Crystal  Space group  Functional  Result
KScHBP2O9  No. 2  DFT (r2SCAN)  EFG tensor eigenvalue V_zz for K 0.96 ×10²¹ V/m²; η_Q(K) 0.88; abs(C_Q) for K 1.39 MHz; highest pure quadrupole resonance frequency of potassium 0.782 MHz; EFG tensor eigenvalue V_zz for Sc 1.47 ×10²¹ V/m²; η_Q(Sc) 0.27
Sr4ScV3O12  I4/mmm  r2SCAN+U  EFG tensor eigenvalue V_zz for Sr 1.25 ×10²¹ V/m²; η_Q(Sr) 0.86; abs(C_Q) for Sr 9.25 MHz; highest pure quadrupole resonance frequency of strontium 1.45 MHz; EFG tensor eigenvalue V_zz for Sc 0.20 ×10²¹ V/m²; η_Q(Sc) 0.00
V7Zn  No. 166  DFT (r2SCAN)  EFG tensor eigenvalue V_zz for Zn 1.85 ×10²¹ V/m²; η_Q(Zn) 0.00; abs(C_Q) for Zn 5.46 MHz; highest pure quadrupole resonance frequency of zinc 1.64 MHz
LaYMg2Ni8  No. 160  DFT (r2SCAN)  EFG tensor eigenvalue V_zz for La -0.01 ×10²¹ V/m²; EFG tensor eigenvalue V_zz for Y -0.05 ×10²¹ V/m²; η_Q(Y) 0.00
LaInTeO6  No. 149  DFT (r2SCAN)  EFG tensor eigenvalue V_zz for La -6.83 ×10²¹ V/m²; η_Q(La) 0.00; abs(C_Q) for La 34.0 MHz; highest pure quadrupole resonance frequency of lanthanum 7.29 MHz; EFG tensor eigenvalue V_zz for In 6.82 ×10²¹ V/m²; η_Q(In) 0.00
BaSrBi4  No. 6  r2SCAN+rVV10  EFG tensor eigenvalue V_zz for Ba 3.38 ×10²¹ V/m²; η_Q(Ba) 0.18; abs(C_Q) for Ba 19.3 MHz; highest pure quadrupole resonance frequency of barium 9.70 MHz; EFG tensor eigenvalue V_zz for Sr 1.53 ×10²¹ V/m²; η_Q(Sr) 0.34
K2FeF5  No. 62  r2SCAN+U  EFG tensor eigenvalue V_zz for Fe -2.91 ×10²¹ V/m²; η_Q(Fe) 0.61
CaHf2Ni9  No. 166  DFT (r2SCAN)  EFG tensor eigenvalue V_zz for Ca 2.02 ×10²¹ V/m²; η_Q(Ca) 0.00; abs(C_Q) for Ca 2.00 MHz; highest pure quadrupole resonance frequency of calcium 0.428 MHz; EFG tensor eigenvalue V_zz for Hf 8.01 ×10²¹ V/m²; η_Q(Hf) 0.00